Computed values

Formula & Symmetry & Theory & n-type carrier mobility at 600 K computed with AMSET [cm2/V·s] & Maximum n-type power factor at 600 K (AMSET) [μW/(cm K²)] & n-type Seebeck coefficient S (10¹⁹ cm⁻³, 600 K, AMSET) [μV K⁻¹] & Peak n-type ZT at 600 K with an assumed lattice thermal conductivity & μ$_e$ (AMSET, 600 K, second-best axis) [cm2/V·s] & Polar optical phonon scattering rate of electrons in the pure crystal at 600 K [per ps] \\
\hline
K3As & P63/mmc & AMSET without the carriers' screening of phonons (r2SCAN's bands fitted to HSE06's, with spin-orbit coupling) & 49 & 2.6 & -186 & 0.14 & 44 & 178.2 \\
CuGa3P2Se2 & P-4m2 & AMSET without the carriers' screening of phonons (r2SCAN's bands fitted to HSE06's, with spin-orbit coupling) & 301 & 20.7 & -243 & 0.74 & 320 & 27.6 \\
CdCu$_2$SiSe$_3$S & Cm, monoclinic & AMSET without the carriers' screening of phonons (r2SCAN's bands fitted to HSE06's, with spin-orbit coupling) & 151 & 5.6 & -174 & 0.27 & 155 & 60.4 \\
MgHgCd2S4 & I-42m & AMSET without the carriers' screening of phonons (r2SCAN's bands fitted to HSE06's, with spin-orbit coupling) & 51 & 2.8 & -191 & 0.14 & 51 & 150.1 \\